| Compound | Space group | Functional | Result | expt. |
|---|---|---|---|---|
| CsP2SeO8 | C2/m, monoclinic | r²SCAN | energy above hull 96 meV/atom; cohesive energy 4.45 eV/atom; states at Fermi level 0.20 per eV per atom; unenhanced Sommerfeld coefficient 5.5 mJ/(mol K²); density 3.69 g/cm³ | - |
| SrLaPd4 | F-43m, cubic | r²SCAN | energy above hull 24 meV/atom; cohesive energy 4.42 eV/atom; states at Fermi level 0.66 per eV per atom; unenhanced Sommerfeld coefficient 9.36 mJ/(mol K²); density 9.00 g/cm³ | - |
| Y2Ru5GeSi2 | P4/mbm | r²SCAN | energy above hull 55 meV/atom; cohesive energy 5.97 eV/atom; states at Fermi level 0.31 per eV per atom; unenhanced Sommerfeld coefficient 7.3 mJ/(mol K²); density 8.60 g/cm³ | - |
| CuAu5Si | P4/mmm | r²SCAN | energy above hull 33 meV/atom; cohesive energy 3.67 eV/atom; states at Fermi level 0.29 per eV per atom; unenhanced Sommerfeld coefficient 4.83 mJ/(mol K²); density 15.17 g/cm³; formation energy with spin-orbit coupling -0.010 eV/atom | - |
| ZrFe3B2 | P6/mmm, hexagonal | r²SCAN | energy above hull 223 meV/atom; cohesive energy 5.65 eV/atom; states at Fermi level 0.55 per eV per atom; unenhanced Sommerfeld coefficient 7.74 mJ/(mol K²); density 7.22 g/cm³ | - |
| YSc2Pt3 | P4/mmm, tetragonal | r²SCAN | energy above hull 44 meV/atom; cohesive energy 6.16 eV/atom; states at Fermi level 0.57 per eV per atom; unenhanced Sommerfeld coefficient 8.04 mJ/(mol K²); density 11.25 g/cm³; formation energy with spin-orbit coupling -1.264 eV/atom | - |
| Sc3S4 | C2/m, monoclinic | r²SCAN | energy above hull 45 meV/atom; cohesive energy 5.59 eV/atom; states at Fermi level 0.38 per eV per atom; unenhanced Sommerfeld coefficient 6.30 mJ/(mol K²); density 3.04 g/cm³ | - |
| Ag4Zn2In | P1, triclinic | r²SCAN | energy above hull 35 meV/atom; cohesive energy 2.42 eV/atom; states at Fermi level 0.28 per eV per atom; unenhanced Sommerfeld coefficient 4.62 mJ/(mol K²); density 9.40 g/cm³ | - |
| CrO2 | Pnma, orthorhombic | r²SCAN | energy above hull 71 meV/atom; cohesive energy 5.17 eV/atom; states at Fermi level 0.19 per eV per atom; unenhanced Sommerfeld coefficient 1.32 mJ/(mol K²); density 4.50 g/cm³ | CrO2 (P42/mnm): cohesive energy = 5.16 eV per atom, Sommerfeld coefficient = 2.499 mJ/(mol K²) (fit including T^3/2 magnon term, specific heat), density = 4.9 g/cm³ |
| Sc2MgAu4In | R-3m, rhombohedral | r²SCAN | energy above hull 17 meV/atom; cohesive energy 3.98 eV/atom; states at Fermi level 0.42 per eV per atom; unenhanced Sommerfeld coefficient 7.92 mJ/(mol K²); density 11.25 g/cm³; formation energy with spin-orbit coupling -0.760 eV/atom | - |
| Pb2MnOsO8 | Cmmm | r²SCAN | energy above hull 183 meV/atom; cohesive energy 4.50 eV/atom; states at Fermi level 0.13 per eV per atom; unenhanced Sommerfeld coefficient 3.7 mJ/(mol K²); density 8.77 g/cm³; formation energy with spin-orbit coupling -1.156 eV/atom | - |
| CoPd2Cu | R3m, rhombohedral | r²SCAN | energy above hull 98 meV/atom; cohesive energy 4.18 eV/atom; states at Fermi level 0.85 per eV per atom; unenhanced Sommerfeld coefficient 8.04 mJ/(mol K²); density 10.45 g/cm³ | - |